First-principles data

RhCo2Pt2Al5 in P4/mmm
functional: HSE
remark: another spin order may be lower
net magnetic moment: 2.48 μB per formula unit

intermetallic PdNi5 in P2/m
functional: GGA-PBEsol
remark: another spin order may be lower
net magnetic moment: 3.54 μB per formula unit

Zr7Sn15TaMoO48 in P1
functional: r²SCAN
remark: the magnetic order is undecided
net magnetic moment: 3.00 μB per formula unit

2H-silver nickelate in P6_3/mmc
functional: HSE03
net magnetic moment: 1.0 μB per formula unit

intermetallic UPt2In in I4/mmm
functional: OFR2
net magnetic moment: 0.00 μB per formula unit

Dy4Zn3Al3As9 in P-3m1
functional: r²SCAN
remark: 4f moments left out
net magnetic moment: 0.00 μB per formula unit

MnNiF6 in R-3
functional: r²SCAN+rVV10
net magnetic moment: 5.00 μB per formula unit

intermetallic NiGa in P2_13
functional: r²SCAN+rVV10
net magnetic moment: 0.00 μB per formula unit

intermetallic ScMnSn in P-62m
functional: r²SCAN
net magnetic moment: 0.00 μB per formula unit

HgCd2BeTe4 in P3
functional: r²SCAN+rVV10
net magnetic moment: 0.00 μB per formula unit

zirconium silver arsenide (ZrAg4As3) in Cm
functional: r²SCAN+rVV10
net magnetic moment: 0.00 μB per formula unit

In2Hf4N3 in R-3m
functional: r²SCAN
net magnetic moment: 0.00 μB per formula unit

uranium vanadium boride (UVB4) in Cmmm
functional: r²SCAN
net magnetic moment: 0.00 μB per formula unit

mercury cobalt plutonium oxide (HgCoPu2O8) in Cmmm
functional: r²SCAN+U
net magnetic moment: 0.00 μB per formula unit

barium bismuth manganese fluoride (Ba3BiMnF5) in P4/nmm
functional: r²SCAN+U
net magnetic moment: 0.00 μB per formula unit

SrMn2Sb2 in P-3m1
functional: PBEsol+SOC
remark: not the ground state
net magnetic moment: 6.62 μB per formula unit

Sr2Sc2O5 in Pbcm
functional: r²SCAN
net magnetic moment: 0.00 μB per formula unit

yttrium carbide (Y3C2) in P-3m1
functional: r²SCAN
net magnetic moment: 0.00 μB per formula unit

intermetallic BaHg2Tl6 in P-31m
functional: r²SCAN
net magnetic moment: 0.00 μB per formula unit

beryllium aluminum chromium selenide (BeAlCrSe4) in Imma
functional: GGA-PBEsol
net magnetic moment: 0.00 μB per formula unit

potassium gallium zirconium selenide (KGaZrSe4) in C2/m
functional: HSE
net magnetic moment: 0.00 μB per formula unit

platinum telluride (PtTe5) in P2/m
functional: r²SCAN
net magnetic moment: 0.00 μB per formula unit

intermetallic CoAuCuIn in F-43m
functional: revPBE
remark: another spin order may be lower
net magnetic moment: 0.65 μB per formula unit

sodium copper selenide (NaCu6Se4) in R-3m
functional: r²SCAN+rVV10
net magnetic moment: 0.00 μB per formula unit

intermetallic V2Fe in I4/mmm
functional: r²SCAN+SOC
remark: doubtful
net magnetic moment: 0.27 μB per formula unit

gadolinium tantalum oxide (GdTa3O9) in C2/c
functional: r²SCAN+rVV10
remark: the magnetic order is undecided
net magnetic moment: 7.00 μB per formula unit

intermetallic MgPdAl2 in Fm-3m
functional: r²SCAN
net magnetic moment: 0.00 μB per formula unit

Al5Se8 in F-43m
functional: r²SCAN
net magnetic moment: 0.00 μB per formula unit

Fe12SiO(OH)26 in Cm
functional: r²SCAN+U+rVV10
net magnetic moment: 32.00 μB per formula unit

AuMo3S6 in P-6m2
functional: r²SCAN+rVV10
net magnetic moment: 0.00 μB per formula unit

ZrAs2O7 in R-3
functional: GGA-PBE
net magnetic moment: 0.00 μB per formula unit

intermetallic Ni2Mn in P-3m1
functional: HSE
remark: not the ground state
net magnetic moment: 5.44 μB per formula unit